[GGA-PBEsol] Ru2Co2NiSi10 in C2/m: conventional cell volume (30 atoms) = 400.6 Å³, volume per atom = 13.35 Å³